- cadmium(II) bromide (R-3m, no. 166), sheet, 2L: HSE06+BSE Eb (lowest direct exciton) 0.822 eV, lowest bright exciton energy 3.807 eV
- Na4AlGaF10 (C2/m): HSE06+BSE Eb (lowest direct exciton) 2.177 eV, lowest bright exciton energy 6.452 eV, refractive index n at 589 nm with electron-hole interaction 1.402
- LaAuO3 (Ama2, no. 40): HSE06+BSE (remark: doubtful) Eb (lowest direct exciton) 1.205 eV, lowest bright exciton energy 2.992 eV
- arsenic(III) fluoride (Ama2, no. 40): HSE06+BSE Eb (lowest direct exciton) 2.061 eV, lowest bright exciton energy 5.029 eV, refractive index n at 589 nm with electron-hole interaction 1.662